Simulation summary

r²SCAN+U run on NaNiF3 [Pnma] finished: max. phonon frequency = 532 1/cm, highest zone-centre LO frequency = 532 1/cm, arithmetic mean of the phonon frequencies = 259 1/cm, Debye temperature from the mean phonon frequency = 496 K, max. phononic bandgap width = 30 1/cm, E_ZPE = 48.1 meV/atom
DFT-r2SCAN run on Y₂Co₂Te [P6₃/mmc, hexagonal] finished: DOS at EF = 0.36 per eV per atom